Simulation summary

* MnTcO4F (space group #12): HSE06 calculated minimum direct band gap 2.24 eV
* Ti4O5 (space group #87): r2SCAN+U calculated minimum direct band gap 1.03 eV
* molybdenum diiodide (space group #64): r2SCAN calculated minimum direct band gap 1.93 eV
* La2GeS5 (space group #14): HSE06 calculated minimum direct band gap 3.16 eV, calculated electronic band gap Eg with SOC included 3.02 eV
* KLiTiN2 (space group #12): HSE06 calculated minimum direct band gap 3.36 eV, calculated electronic band gap Eg with SOC included 2.99 eV
* C10H22N4S2 (space group #14): r2SCAN+rVV10 calculated minimum direct band gap 4.47 eV
* Li2CaRuCl8 (space group #2): HSE06 calculated minimum direct band gap 1.97 eV
* Y3Si6N11 (space group P4bm): HSE06 calculated minimum direct band gap 4.33 eV, calculated electronic band gap Eg with SOC included 4.30 eV